First-principles data

With Boltzmann equation in PET-OMat, on a structure that the potential relaxed and DFT didn't, we obtain for HgFe2O4 in Fd-3m (temperature: 300, grain: 50) (remark: without scattering by spins) a BTE-calculated LTC along the b axis at 300 K using a machine-learning force field (MLFF) of 3.25 W/(m K), a lattice thermal conductivity along the c axis at 300 K (BTE, MLIP) of 3.25 W/(m K) and a κ<sub>l</sub>,avg (grain size 50 nm, 300 K, MLIP-BTE) of 2.56 W/(m K). With Boltzmann equation in PET-OMat, on a structure that the potential relaxed and DFT didn't, we obtain for wolframite-type manganese molybdate (temperature: 300, grain: 20) (remark: without scattering by spins) a BTE-calculated LTC along the b axis at 300 K using a machine-learning force field (MLFF) of 2.43 W/(m K), a lattice thermal conductivity along the c axis at 300 K (BTE, MLIP) of 6.00 W/(m K) and a κ<sub>l</sub>,avg (grain size 20 nm, 300 K, MLIP-BTE) of 2.53 W/(m K).